DFT results

Calculations on Li<sub>2</sub>S<sub>3</sub>Ti (#148) with HSE06, of the electrons alone, at long wavelengths yield a n of 2.860 and a refractive index anisotropy (Δn) of 0.471. With r²SCAN, of the electrons alone, at long wavelengths, we obtain for B<sub>2</sub>O<sub>47</sub>Si<sub>18</sub>Zn<sub>8</sub> (#5) a n of 1.545 and a refractive index anisotropy (Δn) of 0.037.